DFT results

When EuCdP2O7 (space group P-1, triclinic) is calculated with r2SCAN, the Eu 5d partial density of states at the Fermi level per eV per Eu atom is 0.006, the Eu 4f partial density of states at the Fermi level per eV per Eu atom is 2.04, the Cd 4d partial density of states at the Fermi level per eV per Cd atom is 0.00, the P 3p partial density of states at the Fermi level per eV per P atom is 0.001 and the O 2p partial density of states at the Fermi level per eV per O atom is 0.002.
When the (131) surface of Sc6N5 (space group C2/m) (ending in Sc6N5 over Sc6N5) is calculated with r2SCAN, the work function is 2.5 eV.
We ran r2SCAN with HSE06 band edges on the Co_Ga defect in In3GaO6 (space group Ia-3, cubic) (in the growth regime where the defect forms most readily) and found that its E_form at the VBM (q = +2) is -1.06 eV, its E_form at the VBM (q = 0) is 0.55 eV and its E_form at the VBM (q = -1) is 3.11 eV.
When n-type carriers in IrAsS4 (space group C2/m, monoclinic) is calculated with r2SCAN+SOC (remark: The undoped crystal's own electrons and holes change the coefficient by 10 μV/K or more up to 10¹⁹ per cm³ at 600 K and up to 10¹⁹ at 900 K, and the second set's often at heavier doping and lower temperature too. Those values hang on the gap, and on giving electrons and holes the same relaxation time. r2SCAN usually makes a gap too narrow. HSE06 gives these bands a gap of 0.91 eV), the S at carrier concentration 1e+18 cm⁻³ and T = 300 K is -343 μV K⁻¹, the S at carrier concentration 1e+19 cm⁻³ and T = 300 K is -160 μV K⁻¹, the S at carrier concentration 1e+20 cm⁻³ and T = 300 K is -47 μV K⁻¹ and the S at carrier concentration 1e+21 cm⁻³ and T = 300 K is -33 μV K⁻¹.